Calculated properties

| crystal | space group | functional | remark | result |
|---|---|---|---|---|
| TaWS5 | C2/c | GAM | - | unit cell volume 609.0 Å³; number of atoms in the cell 28 |
| MnIrRhSn | Pmmm, No. 47 | GGA-PBEsol | not the ground state | volume of the conventional unit cell (Z = 1) 60.26 Å³ |